Computed values

DFT-r2SCAN run on BePdH (#123) finished: formation energy from the elements = 0.00 eV per atom
r2SCANh run on AlSiS3 (C2/m) finished: formation energy from the elements = -0.94 eV per atom
DFT (LDA) run on ordered InP₀.₇₅Sb₀.₂₅ (#215) finished: formation energy from the elements = -0.14 eV per atom
r2SCAN+rVV10 run on SnAu₂MgS₄ (#121) finished: formation energy from the elements = -0.45 eV per atom
DFT-PBEsol run on zircon VScO₄ finished: formation energy from the elements = -2.95 eV per atom
DFT-r2SCAN run on Hf₂CeO₆ (#29) finished: formation energy from the elements = -3.72 eV per atom
r2SCAN+rVV10 run on chalcopyrite ZnSiAs₂ (#122) finished: formation energy from the elements = -0.27 eV per atom [measured: formation enthalpy -92.9 kJ/mol]
r2SCAN+rVV10 run on V₂LiO₅F (#8) finished: formation energy from the elements = -2.63 eV per atom
DFT-r2SCAN run on NbPbBa₂O₆ (#225) finished: formation energy from the elements = -2.60 eV per atom
DFT-r2SCAN run on ZnCa₃N₄ (#123) finished: formation energy from the elements = -0.68 eV per atom
DFT-r2SCAN run on BeCaO₂ (#122) finished: formation energy from the elements = -2.91 eV per atom
rev-vdW-DF2 run on TaPd₂S₄ (#123) finished: formation energy from the elements = -0.46 eV per atom
rev-vdW-DF2 run on PdGeI₄ (#140) finished: formation energy from the elements = -0.12 eV per atom
DFT-HSE06 run on ZnPb₂TeO₆ (#148) finished: formation energy from the elements = -1.12 eV per atom
r2SCAN+rVV10 run on Mo₂CuCl₇ (#2) finished: formation energy from the elements = -1.12 eV per atom
PBE+D3 run on ordered Ba₀.₇₅Sr₀.₂₅ (#225) (remark: doubtful: it includes the strain energy of another functional's geometry) finished: formation energy from the elements = 0.01 eV per atom
DFT-PBEsol run on TiWIrCu (P4mm) finished: formation energy from the elements = -0.15 eV per atom
optB86b-vdW run on ThNF (#166) finished: formation energy from the elements = -2.99 eV per atom
r2SCAN+rVV10 run on BiMg (#164) finished: formation energy from the elements = -0.17 eV per atom
DFT-r2SCAN run on BaZn₂P₂O₈ (#147) finished: formation energy from the elements = -2.50 eV per atom
DFT-r2SCAN run on AlOs₃La₂ (#166) finished: formation energy from the elements = -0.20 eV per atom
r2SCAN+U run on LiNiFe2O4 (P-1) finished: formation energy from the elements = -1.62 eV per atom
r2SCAN+rVV10 run on TiNaBr₄ (#14) finished: formation energy from the elements = -1.51 eV per atom
DFT-r2SCAN run on NaPd3HgS2 (R-3m) finished: formation energy from the elements = -0.51 eV per atom
DFT-PBE run on Rh₄B (#221) finished: formation energy from the elements = 0.13 eV per atom
DFT-r2SCAN run on LuSiB₃O₈ (#14) finished: formation energy from the elements = -2.95 eV per atom
HSEsol run on HgTlLiTe₂ (#119) finished: formation energy from the elements = -0.52 eV per atom
DFT-r2SCAN run on Sn₂Cu (#205) finished: formation energy from the elements = 0.19 eV per atom
DFT-r2SCAN run on Na4Mg5Se5Cl4 (I4/mmm) finished: formation energy from the elements = -1.73 eV per atom
r2SCAN+rVV10 run on EuSO₄ (#121) finished: formation energy from the elements = -2.39 eV per atom
DFT-r2SCAN run on OsCoLaB₂ (#119) finished: formation energy from the elements = -0.46 eV per atom
DFT-PBE run on SnMgY (#129) finished: formation energy from the elements = -0.53 eV per atom